Calculated properties

Ga₂In₂PAs₃ (R3m, #160) by PBEsol => cell volume (hexagonal axes) 594.0 Å³, number of atoms in the cell 24
SrGa2 (P6/mmm) by r2SCAN => conventional cell volume 77.01 Å³, number of formula units Z 1
PdCoSi (P4/nmm, #129) by PBEsol => cell volume 74.14 Å³, number of atoms in the cell 6, volume per atom 12.36 Å³
Na₃H₂At (I4/mmm, #139) by PBEsol => cell volume 248.4 Å³, number of atoms in the cell 12
fluorite-type cobalt disilicide (Fm3̄m, #225) by r2SCAN => cell volume V (Z = 4) 151.5 Å³
AlGaO₃ (R3̄, #148) by PET-OMAD-S (machine-learned potential) => cell volume V (hexagonal axes) 274.1 Å³, number of atoms in the cell 30, volume per atom 9.136 Å³
luberoite (Pt₅Se₄) by r2SCAN => unit-cell volume 337.7 Å³, number of atoms in the cell 18, volume per atom 18.76 Å³
half-Heusler PtTiGe (F4̄3m, #216) by HSEsol => unit cell volume 204.1 Å³, number of formula units Z 4
PtBa₃S₂ (I4/mmm, #139) by r2SCAN => unit cell volume 395.4 Å³, number of formula units Z 2
ScYO3 (R32) by PBEsol => volume of the unit cell (hexagonal axes) 385.6 Å³, number of formula units Z 6, volume per atom 12.85 Å³
Mo₃Zr (Pm3̄n, #223) by r2SCAN => unit-cell volume (Z = 2) 138.8 Å³
Sr3LaAl8 (Pmm2) by r2SCAN => cell volume V 298.2 Å³, number of atoms in the cell 12
In₃Y₉O₂ (P3̄m1, #164) by PBEsol => volume of the unit cell (14 atoms) 323.1 Å³
PtIrSi₂ (Pmc2₁, #26) by PET-OMAD-S (machine-learned potential) => conventional cell volume 115.9 Å³, number of formula units Z 2, volume per atom 14.48 Å³
Mg3ReN4 (Pmn21) by r2SCAN => volume of the unit cell (Z = 2) 205.8 Å³
Ag₃NaS₂ (Fd3̄m, #227) by r2SCAN => unit cell volume (96 atoms) 1911 Å³